Computed values

r2SCAN with HSE06 band edges gives a substitutional Nb impurity at the Hf site in Sr3CaHf4O12 (space group Pm) (2c site (0.49, 0.25, 0.97)) (remark: further charges may be stable) an emission bandwidth at 300 K for hole capture by a center of charge 0 of 0.71 eV.

r2SCAN with HSE06 band edges predicts that a substitutional vanadium impurity at the Hf site in Ca2HfO4 (space group Pbam) has a PL FWHM (300 K, electron capture, initial charge +1) of 0.74 eV.

r2SCAN with HSE06 band edges predicts that an O monovacancy in tetragonal zircon BiVO4 (space group I4_1/amd) (remark: further charges may be stable) has an emission bandwidth at 300 K for hole capture by a center of charge +1 of 0.69 eV.

r2SCAN with HSE06 band edges predicts that a substitutional Li impurity at the Be site in Na2BeB2O5 (space group C2/c) (remark: further charges may be stable) has a PL FWHM (300 K, electron capture, initial charge 0) of 0.91 eV.

r2SCAN+rVV10 with HSE06 band edges gives a Ga monovacancy in In7GaP8 (space group F-43m) (remark: further charges may be stable) a PL FWHM (300 K, electron capture, initial charge -2) of 0.20 eV.

r2SCAN+rVV10 with HSE06 band edges gives a substitutional Cl impurity at the O site in PtO2 (space group P6_3mc) (2b site (1/3, 2/3, 0.39)) (remark: further charges may be stable) an emission bandwidth at 300 K for hole capture by a center of charge 0 of 0.42 eV.

r2SCAN with HSE06 band edges gives a substitutional vanadium impurity at the Zn site in RbZn2(HPO4)(PO4) (space group P-1) (Wyckoff 2i, at 0.31 0.39 0.89 in direct coordinates) an emission bandwidth at 300 K for hole capture by a center of charge 0 of 0.87 eV.

r2SCAN with HSE06 band edges gives Al on Ge's site in Sr2GeO4 (space group Pna21) (site 4a at 0.24 0.72 0.49) a PL FWHM (300 K, electron capture, initial charge 0) of 0.72 eV.